Calculated properties

titanium aluminide (TiAl) (space group I41/amd); SevenNet-l3i5 (machine-learned potential); conventional cell volume (8 atoms) 133.5 Å³
TaNbGe (space group Pnma); DFT-PBEsol; conventional cell volume 200.5 Å³; number of formula units Z 4
YTi2S4I (space group P4/mmm); DFT-PBEsol; conventional cell volume (Z = 1) 196.2 Å³
Ba3Pd2Sn2 intermetallic (space group Pbcm); DFT-r2SCAN; conventional cell volume 870.0 Å³; number of formula units Z 4
SrAg2As2 (strontium silver arsenide) (space group P4/nmm); DFT-PBEsol; conventional cell volume (Z = 2) 214.9 Å³
NaPd3O6 (sodium palladium oxide) (space group C2/m); DFT-r2SCAN; conventional cell volume (Z = 4) 561.2 Å³; volume per atom 14.03 Å³
AgLaZnIn2 (space group I4mm); SevenNet-0 (machine-learned potential); conventional cell volume (Z = 2) 241.4 Å³
CdCu (space group P-6m2); DFT-PBEsol; conventional cell volume (2 atoms) 31.30 Å³